DFT results

compound; symmetry; system; method; remark; result
PbBi2TeO8; Cmmm, #65; -; DFT-r2SCAN; -; "energy above hull 94 meV/atom; cohesive energy 3.79 eV/atom; density 8.23 g/cm³; formation energy with spin-orbit coupling -0.980 eV/atom"
Co5RhPt2; P3m1, #156; -; DFT-r2SCAN; -; "density 12.93 g/cm³; mean distance to the nearest neighbour 2.503 Å; lattice constant a 2.641 Å; lattice constant c 16.75 Å; mean distance from the Co site to its 12 nearest neighbours 2.574 Å"
ZrSnPtTe6; Cm, #8; -; r2SCAN+D3(BJ); -; lowest optical phonon at the zone centre (negative if imaginary) 41.56 cm⁻¹
CsZnMnF6; Imma, #74; -; r2SCAN+U shifted to the HSE06 gap; -; "refractive index at long wavelengths 1.53; electronic permittivity 2.33; refractive index at 589 nm 1.54; birefringence at long wavelengths 0.053; birefringence at 589 nm 0.059; Abbe number 44"
SrIr2Sn2; P4/nmm, #129; 193Ir Mössbauer spectrum; DFT-r2SCAN; -; mean isomer shift against Ir metal -0.20 mm/s
YCu3Ge; P4mm; -; PET-MAD-S 1.6 (machine-learned potential); -; bulk modulus 105 GPa
Hf6NiSb2; P-62m, #189; -; PBEsol+SOC; -; "plasma energy 3.2 eV; root mean square Fermi speed 0.36 ×10⁶ m/s; coupling weighted logarithmic mean phonon energy 13 meV; coupling weighted root mean square phonon energy 15 meV; lambda times mean square phonon energy 76 meV²; phonon energy below which half of lambda lies 12 meV"
Li2CoAgH6; P-3m1; -; DFT-r2SCAN; -; formation energy -0.20 eV/atom
ScGeTaO6; P42nm, #102; -; DFT-r2SCAN; -; "shear modulus 115 GPa; Young's modulus 296 GPa; Poisson ratio 0.28; density 6.64 g/cm³; hydrostatic bulk modulus 222 GPa; universal anisotropy index 1.2"
TaNb4; I4/m, #87; -; DFT-PBEsol; -; volume 17.5 Å³/atom
HfVSi2O7; C2, #5; -; r2SCAN+U; -; "Neel temperature 3.2 K; mean field temperature 4.6 K; Curie Weiss temperature -2.5 K; magnon bandwidth 1.0 meV; fastest magnon speed 0.44 km/s; slowest magnon speed 0.18 km/s"
Ca2MgVO4; Cmmm, #65; -; PET-OMat-S (machine-learned potential); not the ground state; bulk modulus 124 GPa